Calculated properties

ordered Sn0.5Ge0.5O2 (I41md, No. 109) by r2SCAN meta-GGA → bulk modulus K 218 GPa